DFT results

* Cu2Nb (I4/mmm, #139): BEEF-vdW (remark: without LO-TO splitting) highest phonon wavenumber at q = 0 (without LO–TO splitting) 210 1/cm
* Ni4CdO8 (R-3m, #166): r2SCAN+U valence-band hole effective mass within the ab plane 1.1 m_0, effective mass of holes in the c direction 1.2 m_0
* hexagonal BN, diffusion of interstitial Fe, q = 0, unpaired electrons: 2: DFT-r2SCAN (remark: this method missed its lab check) (0 0 1) in-plane migration barrier 0.78 eV
* BaS2 (C2/c): r2SCAN and r2SCAN+rVV10 high-frequency relative permittivity 4.71, ionic dielectric constant 4.45, optical index n 2.17, birefringence 0.357, normal-incidence reflectivity from ε∞ 0.136, optical polarizability 11.6 Å³ per formula unit
* NiNbAs2 (Pnma, #62): DFT-r2SCAN ρ (I ∥ a) at room temperature 44 μΩ cm, resistivity ρb at room temperature 42 μΩ cm, c-axis resistivity at room temperature 65 μΩ cm
* Be2Ge2As3P (C2, #5): DFT-r2SCAN phonon free energy Fph(50 K) 52 meV per atom, phonon free energy Fph(100 K) 50 meV per atom, phonon free energy Fph(200 K) 38 meV per atom, phonon free energy Fph(298 K) 17 meV per atom, phonon free energy Fph(600 K) -86 meV per atom, phonon free energy Fph(1000 K) -279 meV per atom
* Ni5NbP6O24 (R3, #146): r2SCAN+U closest P–O contact distance 1.50 Å, closest Nb–O contact distance 1.90 Å, closest Ni–O contact distance 1.96 Å
* MgPTe3 (R-3, #148): r2SCAN+rVV10 ∂Eg/∂p 2.4 meV/GPa, calculated hydrostatic deformation potential of the gap (dE_g/dlnV) -0.05 eV, calculated slope of the minimum direct gap vs. ln(V/V0) -0.06 eV, bulk modulus of elasticity 21.2 GPa
* Al4NiCo3 (P4/mmm, #123): DFT-r2SCAN imaginary part of the interband dielectric function at 3 eV 9.3, imaginary part of the interband dielectric function at 5 eV 10
* AuGeBi (C2, #5): r2SCAN+rVV10 calculated Eg 0.0 eV
* RbNdZnSe3 (Cmcm), (011) surface: DFT-r2SCAN surface formation energy 0.4 J m⁻²
* ZrLa2S5 (Pnma, #62), p-type transport: r2SCAN+SOC maximum S²σ/τ at room temperature for abs(S) ≥ 100 μV/K 3.2 ×10¹⁰ W/(m K² s), maximum S²σ/τ at 600 K for abs(S) ≥ 100 μV/K 12 ×10¹⁰ W/(m K² s)
* Si(111) with a TiSi2 overlayer, with segregated Ir: DFT-r2SCAN energy per unit interface area 0.79 J m⁻²
* ZnPd2PtSc4 (C2/m, #12): DFT-r2SCAN (remark: doubtful: the k-mesh, or the interpolation on it, may be too coarse) length of lattice vector a 8.086 Å, b-axis lattice constant 4.655 Å
* NbTi7O16 (Immm, #71): r2SCANh density ρ 4.51 g/cm^3, E_hull (compound itself excluded from the hull) 20 meV per atom
* NpCu2Sr2S5 (C2/m, #12): DFT-r2SCAN conduction-band effective mass along b 4.5 m_0, effective mass of electrons at an angle of 16° to the normal of the ab plane 6.6 m_0
* Pt2IrFe2 (Immm, #71): DFT-r2SCAN density of states at the Fermi energy including spin-orbit interaction 0.58 per eV per atom, cohesive energy with SOC 5.39 eV atom⁻¹
* β-Si3N4 (P63/m), temperature: 300: Boltzmann equation in the hybrid HSE06 average lattice thermal conductivity at room temperature from the Boltzmann transport equation (HSE06) 193.89 W/mK, HSE06-BTE phonon thermal conductivity at room temperature, minimised over all directions 132.34 W/mK, lattice thermal conductivity anisotropy ratio κ_max/κ_min at room temperature (BTE, HSE06) 2.40, average fractional linewidth Γ/ω at room temperature from the HSE06 phonon BTE 0.18 %, relative coherence contribution to the lattice thermal conductivity at room temperature (BTE, HSE06) 0.09 %; vs experiment: thermal conductivity = 30 W/(m K) (ceramic, hot-pressed, average of commercial grades)
* poitevinite (CuSO4·H2O): DFT-r2SCAN heat capacity per unit mass at constant volume and 298 K 0.725 J/g·K
* Sn3Y7C2 (I4/mmm, #139): DFT-r2SCAN yttrium 4d density of states at the Fermi energy per eV per yttrium atom 0.56, tin 5s density of states at the Fermi energy per eV per tin atom 0.008, tin 5p density of states at the Fermi energy per eV per tin atom 0.080, carbon 2p density of states at the Fermi energy per eV per carbon atom 0.041
* InAuDy (P-62m, #189): DFT-r2SCAN superconducting transition temperature for μ* = 0.10 without 4f moments 0.00 K, superconducting transition temperature for μ* = 0.16 without 4f moments 0.00 K
* VS (P-6m2, #187): DFT-r2SCAN (remark: metallic, and in good metals electrons carry most of the heat) carrier thermal conductivity at room temperature according to the Wiedemann–Franz law 45 W/mK, Pugh's ratio B/G 1.10, vl 7.54 km s⁻¹, vt 4.84 km s⁻¹, average sound velocity 5.32 km s⁻¹, TD 668 K, κ_min 1.7 W/mK
* RhGa2Na3O6 (C2/m, #12): DFT-r2SCAN closest Ga–O contact distance 2.02 Å, closest Rh–O contact distance 2.07 Å, closest Na–O contact distance 2.32 Å
* Al5CoLa (P4/mmm, #123): MACE-MPA-0 (machine-learned potential) average volume per atom 18 Å^3/atom
* BaC2O2N2 (R-3c, #167): DFT-r2SCAN valence-band hole effective mass within the ab plane 11 m_0, effective mass of holes in the c direction 45 m_0
* Ga2Se2Te (I4_1md, #109): DFT-PBEsol calculated Eg 1.6 eV
* ScRh3 on ZnSe(110): DFT-r2SCAN energy per unit interface area -0.08 J m⁻²
* Hf3GeSn2 (P3m1, #156), keeping the Pb3GeSn2 lattice: DFT-PBEsol (remark: doubtful: a control may not isolate what it is meant to, or may not be quite as described) DOS near EF (about ±0.2 eV) 1.117 states/eV per atom
* SnYCsBr6 (P312, #149): r2SCAN+SOC VB spin splitting 69 meV, SOC-induced conduction-band spin splitting 230 meV
* ZnCaSrSbAs(130) surface (Cmc2_1, #36), Ca termination above Zn: r2SCAN+rVV10 half the trace of the surface stress tensor (tensile positive) 0.4 N/m
* TiZr2Mg3N6 (C2/m, #12): DFT-r2SCAN Vzz(Zr) 2.12 ×10²¹ V/m², asymmetry parameter of the electric field gradient at Zr 0.20, absolute value of eQV_zz/h at the zirconium nucleus 9.02 MHz, highest Zr NQR frequency 2.69 MHz, Vzz(Ti) -1.45 ×10²¹ V/m², asymmetry parameter of the electric field gradient at Ti 0.59
* BaTlNaCl6 (P312, #149): DFT-HSE06 calculated Eg 3.7 eV